{"formula": "SrNi₃O₄", "sg": "Pm-3n", "xc": "r²SCAN", "unit cell volume [Å³]": 169.8, "number of formula units Z": 2}
{"formula": "VAu₂", "sg": "Cmcm", "xc": "r²SCAN", "unit cell volume [Å³]": 200.3, "number of formula units Z": 4}
{"formula": "Ga₄GeSb₂Te", "sg": "I-42m", "xc": "HSE06+D3", "unit cell volume [Å³]": 425.9, "number of atoms in the cell": 16}
{"formula": "Cs2InCl5", "sg": "P4/mmm", "xc": "HSE06", "unit cell volume [Å³]": 298.6, "number of atoms in the cell": 8, "volume per atom [Å³]": 37.32}
{"formula": "CdSn₂S₃", "sg": "Cmmm", "xc": "r2SCAN+rVV10", "unit cell volume (24 atoms) [Å³]": 546.2, "volume per atom [Å³]": 22.76}
{"formula": "WNb₅C₆", "sg": "P-6m2", "xc": "r²SCAN", "unit cell volume (12 atoms) [Å³]": 136.5}
{"formula": "PtPb₄", "sg": "P4/nbm", "xc": "PBE", "unit cell volume (Z = 2) [Å³]": 284.8}
{"formula": "Ag2BiF7", "sg": "C2/c", "xc": "r2SCAN+rVV10", "unit cell volume (40 atoms) [Å³]": 645.6, "volume per atom [Å³]": 16.14}
{"formula": "K4FeTe3", "sg": "P21/m", "xc": "HSE06", "unit cell volume [Å³]": 666.2, "number of atoms in the cell": 16}
{"formula": "Cs₂HgSn", "sg": "P-4m2", "xc": "r²SCAN", "unit cell volume (16 atoms) [Å³]": 817.9}
{"formula": "TaAl₂", "sg": "P4/nmm", "xc": "PET-OMAD-S (machine-learned potential)", "unit cell volume [Å³]": 103.7, "number of atoms in the cell": 6}
{"formula": "LiRh₂Bi", "sg": "Fm-3m", "xc": "r²SCAN", "unit cell volume (Z = 4) [Å³]": 249.4}
{"formula": "CoV₂RuO₆", "sg": "R3", "xc": "PBEsol", "remark": "doubtful", "unit cell volume (hexagonal axes) [Å³]": 281.5, "number of formula units Z": 3}
{"formula": "K₂NbVN₄", "sg": "Pmma", "xc": "r2SCAN+rVV10", "unit cell volume (Z = 2) [Å³]": 249.0}
{"formula": "Ni2AuSe3", "sg": "P-3m1", "xc": "r²SCAN", "unit cell volume (12 atoms) [Å³]": 215.2}
{"formula": "H-phase Ti₂AlC", "xc": "LDA", "unit cell volume [Å³]": 105.9, "number of formula units Z": 2, "volume per atom [Å³]": 13.24}
{"formula": "TaIr₃Al₂", "sg": "P4/mmm", "xc": "SG4", "unit cell volume [Å³]": 84.54, "number of atoms in the cell": 6, "volume per atom [Å³]": 14.09}
{"formula": "WMoSe₄", "sg": "Pmma", "xc": "optB88-vdW", "unit cell volume (12 atoms) [Å³]": 257.4}
{"formula": "Ba2Ca2As2O", "sg": "I4/mmm", "xc": "r2SCAN+rVV10", "unit cell volume (Z = 2) [Å³]": 372.0}
{"formula": "KBiZr2O6", "sg": "P4mm", "xc": "r²SCAN", "unit cell volume (10 atoms) [Å³]": 146.2}
{"formula": "ScIn3GaN5", "sg": "R3m", "xc": "PET-MAD-S 1.6 (machine-learned potential)", "unit cell volume (hexagonal axes) [Å³]": 436.5, "number of formula units Z": 3, "volume per atom [Å³]": 14.55}
{"formula": "SrCuMn₂O₅", "sg": "Pnma", "xc": "r²SCAN", "unit cell volume (Z = 4) [Å³]": 416.2}
{"formula": "K2NaZnF6", "sg": "Fm-3m", "xc": "r²SCAN", "unit cell volume [Å³]": 561.6, "number of formula units Z": 4}
{"formula": "KPdH₂", "sg": "P4/mmm", "xc": "r2SCAN+rVV10", "unit cell volume (Z = 1) [Å³]": 55.40, "volume per atom [Å³]": 13.85}
{"formula": "Cs₂NpIr₃O₁₂", "sg": "R-3m", "xc": "r²SCAN", "unit cell volume (hexagonal axes) [Å³]": 830.0, "number of formula units Z": 3, "volume per atom [Å³]": 15.37}
{"formula": "Rb₂ThSnS₄", "sg": "P2/m", "xc": "HISS+SOC", "unit cell volume (Z = 1) [Å³]": 236.1}
{"formula": "KNi₂O₃", "sg": "C2/m", "xc": "PBE+U", "unit cell volume [Å³]": 376.6, "number of atoms in the cell": 24, "volume per atom [Å³]": 15.69}
{"formula": "NbMoAl₆", "sg": "P4/mmm", "xc": "r²SCAN", "unit cell volume (8 atoms) [Å³]": 122.5}
{"formula": "MnGa₂", "sg": "P4/mmm", "xc": "r²SCAN", "unit cell volume [Å³]": 48.93, "number of formula units Z": 1, "volume per atom [Å³]": 16.31}
{"formula": "Hf₃Ti₅Si₈", "sg": "Pm", "xc": "PET-MAD-S 1.6 (machine-learned potential)", "unit cell volume (16 atoms) [Å³]": 250.5}
{"formula": "Cs₅Co₂O₇", "sg": "P2₁/c", "xc": "r2SCAN+U", "unit cell volume [Å³]": 683.2, "number of formula units Z": 2}
{"formula": "Be₂Mg₂Se₃S", "sg": "Cm", "xc": "PBEsol", "unit cell volume [Å³]": 324.1, "number of formula units Z": 2}